DFT results

InxAl1−xN (x = 0.3125)/GaN, pseudomorphic on GaN(10−10) was studied in HSE06 with spin–orbit coupling, where its CBO (second layer − the first layer) equals 0.171 eV and its computed energy gap of the second layer equals 3.222 eV.

Within r2SCAN, Pr2Ir3Ge5 [Ibam, No. 72] is found to have an average partial charge on praseodymium by Bader partitioning of 1.62 e, an average partial charge on iridium by Bader partitioning of -1.15 e and an average partial charge on germanium by Bader partitioning of 0.04 e.

A Bi monovacancy (V(Bi)) in Bi2TeS2 [R3m, No. 160] (Wyck. 3a, frac. coords. 0 0 0.21) was studied in r²SCAN+rVV10 with HSE06 band edges (remark: further charges may be stable), where its zero-phonon line for electron capture in charge state +3 equals 0.97 eV and its classical nonradiative multiphonon (NMP) barrier for electron capture in charge state +3 equals 0.00 eV.

Within r2SCAN, Y2Sc [Cm, No. 8] is found to have a V/N of 30.8 Å³ per atom.

CoGa3 [Cmcm, No. 63] was studied in r2SCAN, where its N_3d(E_F) of Co in states/(eV·Co atom) equals 0.30, its N_4s(E_F) of Ga in states/(eV·Ga atom) equals 0.043 and its N_4p(E_F) of Ga in states/(eV·Ga atom) equals 0.11.

Within r2SCAN, Y3Pd7Ag2 [R-3m, No. 166] is found to have a density of states at the Fermi level of 0.39 per eV per atom.

Within r2SCAN, Cs2NaAl3F12 [R-3m] is found to have a net magnetization of 0.00 μ_B/atom.

Within HSE06, Au replacing Zn (Au(Zn)) (next to 8 Mg and 4 Zn) in Mg5Zn3 [C2/m, No. 12] (1 out of 12) (remark: doubtful) is found to have a mean density of states in a window of roughly ±0.4 eV centred on E_F of 0.278 states/eV per atom.

Within r²SCAN+rVV10, Fm-3m Au(111) on Cc Cu2SiSe3(010) (remark: this method failed a lab check: work of separation) is found to have an interfacial work of separation of 1.13 J/m².

Within r2SCAN, Ba2PdCu2 [C2/m, No. 12] is found to have a hyperbolic spectral bandwidth Δ(ħω) of 0.00 eV and a mean imaginary part of the interband dielectric function from 800 to 2500 nm of 23.

the La2Ni3(001) surface [Cmce, No. 64] (terminated by half a plane of Ni over La) was studied in r2SCAN, where its E_vac − E_F equals 2.59 eV.

In2Al2SbAs3 [P3m1, No. 156] was studied in HSE06, where its computed direct band gap equals 0.806 eV.